Calculated properties

formula, space group, theory, result
C18H16Cl4N2O2, No. 2, r2SCAN+rVV10 shifted to the HSE06 gap, calculated onset above band gap 0.07 eV; onset of direct absorption at 10 per μm 2.69 eV; direct absorption at 589 nm 0.00 per μm; efficiency of an ideal solar cell 0.5 μm thick by direct absorption 10.7 %
SnSb2Te4, No. 166, r2SCAN+rVV10 shifted to the HSE06 gap, calculated onset above band gap 0.16 eV; onset of direct absorption at 10 per μm 0.90 eV; direct absorption at 589 nm 110 per μm; efficiency of an ideal solar cell 0.5 μm thick by direct absorption 11.8 %
FePaV2O6, No. 1, r2SCAN+U shifted to the HSE06 gap, calculated onset above band gap 0.06 eV; onset of direct absorption at 10 per μm 1.86 eV; direct absorption at 589 nm 20 per μm; efficiency of an ideal solar cell 0.5 μm thick by direct absorption 24.6 %
Na4RuN3, Cc, r2SCAN shifted to the HSE06 gap, calculated onset above band gap 0.06 eV; onset of direct absorption at 10 per μm 1.82 eV; direct absorption at 589 nm 2.6 per μm; efficiency of an ideal solar cell 0.5 μm thick by direct absorption 17.9 %
Sr4FeOsO8, No. 65, r2SCAN+U shifted to the HSE06 gap, calculated onset above band gap 0.49 eV; onset of direct absorption at 10 per μm 2.78 eV; direct absorption at 589 nm 0.00 per μm; efficiency of an ideal solar cell 0.5 μm thick by direct absorption 7.8 %
CsSnH, No. 11, r2SCAN+rVV10 shifted to the HSE06 gap, calculated onset above band gap 0.27 eV; onset of direct absorption at 10 per μm 1.61 eV; efficiency of an ideal solar cell 0.5 μm thick by direct absorption 23.8 %
Li7Ba2CuN4, Imm2, r2SCAN shifted to the HSE06 gap, calculated onset above band gap 0.06 eV; onset of direct absorption at 10 per μm 2.49 eV; direct absorption at 589 nm 4.6 per μm; efficiency of an ideal solar cell 0.5 μm thick by direct absorption 31.2 %